WOBr2I2 [P1]
functional: r2SCAN+rVV10
volume of the unit cell: 347.4 Å³
number of formula units Z: 2

CaCdB2O5 [P-1]
functional: r2SCAN meta-GGA
unit cell volume: 214.2 Å³
number of formula units Z: 2

PdB2O4 [I-42d]
functional: r2SCAN meta-GGA
unit cell volume: 779.5 Å³
number of formula units Z: 12

ZrMnAl [Cmcm]
functional: r2SCAN meta-GGA
unit-cell volume: 413.8 Å³
number of formula units Z: 8

FeAu8 [I4/mmm]
functional: DFT (PBEsol)
conventional cell volume (18 atoms): 297.8 Å³

ordered Ge0.5Si0.5O2 [C2]
functional: MACE-MPA-0 (machine-learned potential)
unit cell volume: 395.8 Å³
number of atoms in the cell: 24

In4S5 [C2/m]
functional: r2SCAN+rVV10
unit cell volume (Z = 2): 401.6 Å³

TaRhAl2 [P4/mmm]
functional: RPBE
cell volume V: 62.43 Å³
number of atoms in the cell: 4

HgB2C8N8 [P-3m1]
functional: rev-vdW-DF2
cell volume V (Z = 1): 314.5 Å³
volume per atom: 16.55 Å³

Sr2NiRu3Ge4 [C222]
functional: SOGGA
cell volume (Z = 2): 363.5 Å³

Pd6GeSi2 [P-6]
functional: PET-OMAD-S (machine-learned potential)
volume of the conventional unit cell (9 atoms): 127.4 Å³

V5Pt [Cmmm]
functional: DFT (PBEsol)
volume of the conventional unit cell (Z = 2): 157.8 Å³

La2NiPdI [Cm]
functional: r2SCAN meta-GGA
cell volume: 281.6 Å³
number of atoms in the cell: 10

VMo2Se6 [P-31m]
functional: rVV10
unit cell volume (9 atoms): 189.6 Å³

Hf4PbGeAs6 [I-42m]
functional: MACE-MPA-0 (machine-learned potential)
unit cell volume (24 atoms): 470.5 Å³

MnRh4Al3 [Im-3m]
functional: DFT (PBE)
cell volume: 218.1 Å³
number of atoms in the cell: 16

Mg2Cu [P6_222]
functional: DFT (PBEsol)
unit-cell volume: 317.4 Å³
number of formula units Z: 6
volume per atom: 17.64 Å³

LiCaSb [F-43m]
functional: r2SCAN+rVV10
volume of the unit cell (12 atoms): 354.5 Å³

K3NaH4 [Pm-3m]
functional: r2SCAN meta-GGA
volume of the unit cell (8 atoms): 163.1 Å³

Ga3InBi4 [Cm]
functional: MACE-MPA-0 (machine-learned potential)
cell volume V: 546.4 Å³
number of formula units Z: 2
volume per atom: 34.15 Å³

TaRu2RhAl2 [P4mm]
functional: r2SCAN meta-GGA
cell volume V (Z = 1): 85.58 Å³
volume per atom: 14.26 Å³

La2Cu2GeSn [P-6m2]
functional: vdW-DF3-opt2
unit cell volume (6 atoms): 138.7 Å³

ScCu5 [P6/mmm]
functional: DFT-LDA
cell volume V (6 atoms): 79.05 Å³

BaMo2WSe3 [P2_1/m]
functional: r2SCAN meta-GGA
cell volume: 318.9 Å³
number of atoms in the cell: 14